First-principles data

When SnBa2S4 (space group Pna2_1, No. 33) is calculated with r2SCAN+rVV10, the band gap pressure coefficient is 33.4 meV/GPa, the theoretical band gap volume deformation potential is -1.19 eV, the theoretical hydrostatic deformation potential of the lowest direct gap (dE/d ln V) is -1.19 eV and the bulk modulus −V(∂P/∂V) is 35.7 GPa.

When Hf2SiN4 (space group P-3m1, No. 164) is calculated with DFT (r2SCAN), the theoretical E_gap is 1.7 eV.

When Mg2Pd6BAs (space group P-1) is calculated with DFT (r2SCAN), the abs(CQ) for B is 0.153 MHz, the highest zero-field quadrupole resonance frequency of the B nuclei is 0.085 MHz, the main component Vzz of the EFG tensor at As is 6.63 ×10²¹ V/m², the EFG asymmetry (As) is 0.52, the abs(CQ) for As is 49.9 MHz and the highest zero-field quadrupole resonance frequency of the As nuclei is 26.0 MHz.

We ran r2SCAN+rVV10 with HSE06 band edges on Mo_i in molybdenite (moly disulfide) (space group P6_3/mmc, No. 194) (remark: further charges may be stable; The perfect crystal gains by a distortion that a defect or a carrier set off in another calculation, so it is probably unstable at 0 K, and these numbers are for the undistorted form) and found that its number of unpaired electrons per defect of charge +2 is 0.00, its number of unpaired electrons per defect of charge +1 is 1 and its number of unpaired electrons per defect of charge 0 is 0.00.